Ga₄IrRhSc₂ [No. 38]; r²SCAN; imaginary part of the dielectric constant due to interband transitions at 3 eV 13; imaginary part of the dielectric constant due to interband transitions at 5 eV 9.1
Rh4InAs3 [Imm2]; r²SCAN; elastic constant C44 88.2 GPa; elastic constant C55 67.2 GPa; elastic constant C66 77.7 GPa
CuF₁₁Hf₂ [No. 15]; r²SCAN; shear modulus 46.4 GPa; modulus of elasticity 112 GPa; Poisson's ratio ν 0.21; theoretical density 5.76 g cm⁻³; hydrostatic bulk modulus 57.7 GPa; universal anisotropy index A^U 1.3
NiPTa₂ [No. 11]; r²SCAN; n(Ta 5d) per atom summed over filled states 4.2; occupied Ta 5d band center relative to the Fermi level -2.92 eV; n(Ni 3d) per atom summed over filled states 8.7; occupied Ni 3d band center relative to the Fermi level -2.80 eV; n(P 3p) per atom summed over filled states 3.7; occupied P 3p band center relative to the Fermi level -5.59 eV
BiInTe₂ [No. 160], V_{Te} center, 3a site, fractional coordinates 0, 0, 0.59, growth limit where the defect forms most readily; r2SCAN+rVV10 with HSE06 band edges (remark: further charges may be stable; The perfect crystal gains by a distortion that a defect or a carrier set off in another calculation, so it is probably unstable at 0 K, and these numbers are for the undistorted form); defect formation energy at the valence band maximum (q = +2) 1.51 eV; defect formation energy at the valence band maximum (q = +1) 1.41 eV; defect formation energy at the valence band maximum (q = 0) 1.02 eV
Sr2Ag5In4 [Fmmm]; r²SCAN; partial DOS of Sr 4d states at EF per eV and Sr atom 0.45; partial DOS of Ag 4d states at EF per eV and Ag atom 0.042; partial DOS of In 5s states at EF per eV and In atom 0.067; partial DOS of In 5p states at EF per eV and In atom 0.50
CdMgO₂ [No. 166]; r²SCAN; theoretical density 6.27 g cm⁻³; ΔE vs. competing phases 59 meV/atom; cohesive energy (E_coh) 4.17 eV atom⁻¹
AlSnSr [No. 187]; r²SCAN; theoretical density 4.41 g cm⁻³; ΔE vs. competing phases 21 meV/atom; cohesive energy (E_coh) 3.39 eV atom⁻¹; total density of states (TDOS) at EF 0.36 per eV per atom
cesium tetrafluoroberyllate [No. 62]; r²SCAN; rms vibrational amplitude of cesium along a single axis at T = 298 K 0.141 angstrom; rms vibrational amplitude of beryllium along a single axis at T = 298 K 0.126 angstrom; rms vibrational amplitude of fluorine along a single axis at T = 298 K 0.161 angstrom
LaAgMgFeO6 [Pc]; r2SCAN+U shifted to the HSE06 gap; long-wavelength refractive index 2.88; high-frequency dielectric constant 8.28; refractive index at 589 nm 3.84; optical anisotropy Δn in the long-wavelength limit 0.555; birefringence at 589 nm 1.343; photon energy hν at the 1 per micron onset of direct absorption 1.42 eV
KSe₄Sn₂ [No. 8]; GGA-PBEsol; formation energy per atom -0.6 eV atom⁻¹
B₅Bi₃O₁₂ [No. 62], V_{O} center, Wyckoff position 4c at (0.34, 0.25, 0.15), growth conditions giving the defect its lowest formation energy; r2SCAN+rVV10 with HSE06 band edges; defect formation enthalpy with the Fermi energy at midgap 1.22 eV